Calculated properties

tantalum mononitride in P-62m, P = 6 GPa by r²SCAN → lowest optical phonon frequency at Γ (imaginary shown as negative) 151.8 cm⁻¹
TiTa2S6 in C2/m by r²SCAN+rVV10 → avg. Bader charge (Ti) 1.77 e, avg. Bader charge (Ta) 2.03 e, avg. Bader charge (S) -0.97 e
Ag4Zn2Al3 in C2/m by r²SCAN → Bader volume averaged over Ag sites 20.2 Å³, Bader volume averaged over Zn sites 15.3 Å³, Bader volume averaged over Al sites 11.6 Å³
NaYCr2O8 in I-4m2 by r²SCAN shifted to the HSE06 gap → refractive index n (λ → ∞) 2.10, high-frequency dielectric constant ε∞ 4.39, index of refraction at 589 nm 2.19, Δn(λ → ∞) 0.120, Δn at 589 nm 0.128, Abbe number Vd 16
AgAuSe in C2/m by HSE06 → calculated Eg^SOC 1.16 eV
aeschynite-type YCrWO6(100) surface, top layer half a plane of O, then half a plane of O, WO, Cr, O, Y, 2 O, 2 O, Y, O, Cr, WO, 2 O, 2 O and WO by r²SCAN+U → surface energy γ 1.4 J m⁻²
strontium metaphosphate in P21 by r²SCAN → effective mass of electrons 0.52 m_e
TlCuO in I-4m2 by r²SCAN → energy above hull (E_hull) 16 meV/atom, cohesive energy Ec 3.52 eV atom⁻¹, mass density 8.28 g/cm³, E_form (SOC) -0.538 eV atom⁻¹
Ba2CaRuO6 in I4/m by mBEEF (remark: not the ground state; doubtful: it includes the strain energy of another functional's geometry) → enthalpy of formation -2.4 eV atom⁻¹
La3Zn7Ga4 in C2/m by r²SCAN → L* 83, a* coordinate in CIELAB color space -1, b* value 3, metric chroma C*ab 3
Na2ScCl5 in Cmcm by r²SCAN+rVV10 → effective mass of electrons 3.80 m_e
Sr3ZnPtO6 in R-3c by r²SCAN → static εr 13